Simulation summary

[r2SCAN+U] MnF3 (C2/c, no. 15): bulk modulus B_0 = 26 GPa
[r2SCAN meta-GGA] Y2Ir5B4 (Fmmm, no. 69), (111) face, Ir termination above Y: work function φ = 4.1 eV
[HSE06+BSE] SiCl4 (I-43m, no. 217), pressurized to 1.5 GPa: binding energy E_b of the lowest-energy direct exciton = 2.352 eV, first bright exciton energy E_X = 5.987 eV, onset energy of strong light absorption (abs. coeff. 10/μm) = 5.815 eV, reflectance (589 nm) = 7.400 %, RI at 589 nm = 1.747
[r2SCAN+rVV10] CsCuPS3 (P21/c): centroid of the occupied S 3p PDOS (E_VBM = 0) = -3.10 eV
[r2SCAN with HSE06 band edges] wurtzite ZnO (P63mc), Ga on Zn's site, in the growth that favours it most (remark: further charges may be stable): formation energy at the VBM for charge state +1 = -2.51 eV
[r2SCAN+D3(BJ)] Mg2Ga2S5, nanosheet, two monolayers in the same orientation, sulfur above sulfur: binding energy per unit area between the two layers = 0.171 J m-2
[HSE06 hybrid DFT] Rb2MgMnBr6 (R-3m): calculated bandgap = 4.2 eV
[r2SCAN meta-GGA] YNbGa (P4/nmm, no. 129): 4d-projected local density of states at the Fermi level per eV per yttrium atom = 0.38, 4d-projected local density of states at the Fermi level per eV per niobium atom = 0.53, 4s-projected local density of states at the Fermi level per eV per gallium atom = 0.007, 4p-projected local density of states at the Fermi level per eV per gallium atom = 0.23
[r2SCAN meta-GGA] Mg3Ni4P4 (Immm, no. 71): n(Ni 3d) per atom summed over filled states = 8.9, mean energy of the filled nickel 3d states measured from the Fermi level = -2.45 eV, n(P 3p) per atom summed over filled states = 4.3, mean energy of the filled phosphorus 3p states measured from the Fermi level = -4.84 eV
[r2SCAN meta-GGA] YAuIn (P-62m), (10-10) surface, ending in YAuIn over In and, on the other side, ending in In over Au: mean surface excess energy per unit area = 1.32 J m-2, azimuthally averaged mean surface stress (tensile > 0) = 1.3 N/m
[r2SCAN with spin–orbit coupling] BaBe2Si2O7 (Pmn21), holes (remark: The holes are so heavy that they may hop rather than move in bands, which the calculation assumes): (S²σ/τ)_max at T = 300 K = 11 ×10¹⁰ W/(m K² s), (S²σ/τ)_max at T = 600 K = 18 ×10¹⁰ W/(m K² s), (S²σ/τ)_max at T = 900 K = 20 ×10¹⁰ W/(m K² s)
[r2SCAN meta-GGA] La2HfCo (Pnma, no. 62): minimum hafnium–cobalt bond distance d_min = 2.42 Å, minimum lanthanum–cobalt bond distance d_min = 2.88 Å
[r2SCAN meta-GGA] Pt4ZnSi3 (Pm, no. 6): minimum platinum–silicon bond distance d_min = 2.38 Å, minimum platinum–zinc bond distance d_min = 2.54 Å
[r2SCAN meta-GGA] SrTb2O4 (Pnma, no. 62): n(Tb 5d) per atom summed over filled states = 1.3, centroid of the occupied Tb 5d PDOS (E_VBM = 0) = -2.01 eV, n(O 2p) per atom summed over filled states = 5.0, centroid of the occupied O 2p PDOS (E_VBM = 0) = -1.39 eV
[r2SCAN+rVV10] PbLa2Te4 (C2/m, no. 12), (100) face (remark: may be polar): specific surface energy = 0.5 J m-2
[r2SCAN meta-GGA] Mg2PdAl3 (P6_3/mmc, no. 194): unscreened Drude plasma frequency ħω_p = 5.34 eV, minimum unscreened plasma energy over polarizations = 4.97 eV, energy of the lowest-lying plasmon = 15.31 eV, −ε′/ε″ (633 nm) = 0.40, percentage of solar radiation absorbed by an opaque slab = 32 %, visible light transmittance of a 10 nm film = 15 %
[r2SCAN+rVV10] Cs2Ag2USe4 (C2/m, no. 12): b-axis hole effective mass = 0.76 m₀, hole effective mass at 25° from [101] = 48 m₀
[HSE06 hybrid DFT] orthorhombic BaCl2: calculated minimum direct band gap = 6.29 eV, calculated E_g (with SOC) = 6.24 eV
[r2SCAN meta-GGA] Li2SrBe4O6 (P4/ncc, no. 130): m_e* in the ab plane = 1.3 m₀, conduction-band effective mass along c = 3.7 m₀
[r2SCAN+rVV10] Na2ZrS3 (C2/m, no. 12): bulk modulus B_0 = 50 GPa
[r2SCAN meta-GGA] In5AlP2As4 (R3, no. 146): m_h* (harmonic average over directions) = 0.164 m₀, Γ-point frequency of the computational cell's topmost phonon branch = 375.0 1/cm
[r2SCAN meta-GGA] ZrNbAlC (P6_3mc, no. 186): imaginary part of the interband dielectric function at 0.5 eV = 18, imaginary part of the interband dielectric function at 0.75 eV = 27, imaginary part of the interband dielectric function at 1 eV = 31, imaginary part of the interband dielectric function at 1.25 eV = 24, imaginary part of the interband dielectric function at 1.5 eV = 22, imaginary part of the interband dielectric function at 2 eV = 16
[r2SCAN meta-GGA] Sr3Au4Sn2 (C2/m, no. 12): bulk modulus B_0 = 57 GPa
[r2SCAN+rVV10] Nb2PdSe2S4 (C2/m, no. 12): real permittivity ε′ at 633 nm = 11, imaginary dielectric function ε_2(633 nm) = 8.1
[r2SCAN+U] Ca2MnTiO6 (P2_1/c, no. 14): net magnetization = 0.0 μB per atom
[r2SCAN with spin–orbit coupling] Ba3Mg2Cu2P4 (P-3m1, no. 164) (remark: The undoped crystal's own electrons and holes change the coefficient by 10 μV/K or more up to 10¹⁸ per cm³ at 300 K, up to 10¹⁹ at 600 K and up to 10²⁰ at 900 K, and the second set's often at heavier doping and lower temperature too. Those values hang on the gap, and on giving electrons and holes the same relaxation time. r2SCAN usually makes a gap too narrow. HSE06 gives these bands a gap of 0.72 eV): S_a (undoped, 300 K) = 129 μV/K, S_a (undoped, 600 K) = 78 μV/K, S_a (undoped, 900 K) = 53 μV/K, intrinsic c-axis thermopower at 300 K = -488 μV/K, intrinsic c-axis thermopower at 600 K = -331 μV/K
[r2SCAN shifted to the HSE06 gap] Tl2RuBr2F4 (P-1, no. 2): refractive index for 589 nm light polarised at an angle of 59° to the b-axis = 1.51, n at 589 nm along the indicatrix axis 18° from the crystallographic c axis = 1.92, refractive index at 589 nm in a direction 33° from the a axis = 2.17
[r2SCAN meta-GGA] LiLaZn2Ge2 (P-3m1, no. 164): asymmetry parameter of the electric field gradient at Zn = 0.00, magnitude of C_Q(Zn) = 11.8 MHz, highest pure quadrupole resonance frequency of zinc = 3.54 MHz, electric field gradient (EFG) V_zz at germanium nuclei = 1.45 ×10²¹ V/m², asymmetry parameter of the electric field gradient at Ge = 0.00, magnitude of C_Q(Ge) = 6.85 MHz
[PBEsol with spin–orbit coupling] Ca2Pt4P3 (I-4m2, no. 119): maximum phonon energy = 54 meV
[r2SCAN meta-GGA] YSc2Zn6 (P6/mmm, no. 191): bulk modulus B_0 = 81 GPa
[r2SCAN meta-GGA] Hf3Mn4Al (R-3m, no. 166): ρ = 10.22 g/cm³, average nearest-neighbour interatomic distance = 2.712 Å, a-axis length = 4.430 Å, lattice constant c = 22.45 Å, avg. 1NN shell distance (Mn site) = 2.865 Å
[GGA-PBEsol] Ga3N2P (P31m, no. 157): lowest q = 0 optical phonon frequency ν_opt (minus sign if imaginary) = 103.7 1/cm